DFT results

Crystal & Symmetry & Functional & Mean atomic volume [Å³/atom] \\
\hline
La$_{3}$NTeSe & P2$_{1}$/m & r²SCAN & 30.9 \\